Simulation summary

| crystal | space group | theory | result |
|---|---|---|---|
| PbNa<sub>3</sub>K<sub>2</sub> | R-3m, no. 166 | r2SCAN | imaginary part of the dielectric constant due to interband transitions at 3 eV 3.0; imaginary part of the dielectric constant due to interband transitions at 5 eV 1.3 |
| 4H-MnBaO<sub>2</sub> | - | r2SCAN+U | electron effective mass 0.75 m0 |
| GaNpU | P-1, no. 2 | r2SCAN | average Bader volume of U 21.0 Å3; average Bader volume of Np 19.7 Å3; average Bader volume of Ga 18.9 Å3 |
| Sr5As2P6 | C2/m | HSE06 | computed E<sub>g</sub> 1.62 eV |